Computed values

r²SCAN gives TlMnSeF<sub>2</sub> in #123 a volume of 18.5 Å³/atom.

r²SCAN predicts that Li<sub>2</sub>CeNpS<sub>4</sub> in #10 has an energy above hull of 37 meV/atom, a cohesive energy of 4.89 eV/atom, a density of 4.85 g/cm³ and a formation energy with spin-orbit coupling of -1.949 eV/atom.

r²SCAN predicts that Ta<sub>14</sub>TlGa<sub>3</sub>SnC<sub>10</sub> in #156 has a density of 13.46 g/cm³, a cohesive energy of 7.53 eV/atom and a states at Fermi level of 0.229 per eV per atom.

optB88-vdW gives Ge substituting for Sn in IrSn2 in Fm-3m (12.5% Ge) a density of states within about 0.4 eV of the Fermi level of 0.476 states/eV per atom.

r²SCAN gives La<sub>3</sub>Mg<sub>4</sub>Si<sub>4</sub> in #71 an interband ε2 (0.5 eV) of 23, an interband ε2 (0.75 eV) of 23, an interband ε2 (1 eV) of 20, an interband ε2 (1.25 eV) of 17, an interband ε2 (1.5 eV) of 19 and an interband ε2 (2 eV) of 14.

BEEF-vdW gives Ta<sub>2</sub>MnPt<sub>9</sub> in #123 a calculated band gap of 0.00 eV.

HSE gives diffusion of interstitial In in α-quartz GeO<sub>2</sub> (1+ charge state) (remark: The lowest form's or the saddle's largest moves, in the smaller cell and then in HSE06, add up to over 0.8 Å, so HSE06's value is less sure) a migration barrier (along [0 0 1]) of 0.50 eV.

r²SCAN predicts that LaCu<sub>2</sub>InO<sub>4</sub> in #164 has a mean Bader basin volume (La) of 18.2 Å³, a mean Bader basin volume (Cu) of 19.9 Å³, a mean Bader basin volume (In) of 13.8 Å³ and a mean Bader basin volume (O) of 14.1 Å³.